Simulation summary

tetragonal Y2FeZnC (P4/mmm, #123)
functional: DFT-r2SCAN
elastic tensor component C11: 208 GPa
elastic tensor component C12: 31.6 GPa
elastic tensor component C13: 33.0 GPa
elastic tensor component C33: 244 GPa
elastic tensor component C44: 47.4 GPa
elastic tensor component C66: 32.3 GPa

LiTl2CrF6 (Fm-3m)
functional: r2SCAN+U
electron effective mass m*: 1.50 m_0

Ta4V2Ge5 (Ibam)
functional: DFT-HSE06
mean density of states in a window of roughly ±0.4 eV centred on EF: 0.431 states/eV per atom

CoIn (P6/mmm)
functional: DFT-r2SCAN
first-step sulfur uptake by weight of starting material: 18.5 %

B2 ScZn (Pm-3m, #221)
functional: DFT-r2SCAN
calculated bandgap energy: 0.00 eV

cubic Au2ZrAl (Fm-3m, #225)
functional: DFT-r2SCAN
elastic tensor component C11: 162 GPa
elastic tensor component C12: 145 GPa
elastic tensor component C44: 36.2 GPa

cubic Sr2WCdO6
functional: DFT-PBEsol
atomic volume: 13.8 Å³/atom

tetragonal Cs2Cu2In2Te5(213) (I-4, #82)
functional: r2SCAN+rVV10
remark: may be polar
E_surf: 0.32 J m-2